Task: estimate the WC result for substitutional Cd on the Al site (6-fold site) in Al$_{4}$Bi$_{2}$O$_{9}$ in Pbam, No. 55 (1 in 8) (remark: doubtful).
Answer: total spin magnetic moment of the cell 0.500 μ_B and maximum local spin moment 0.085 μ_B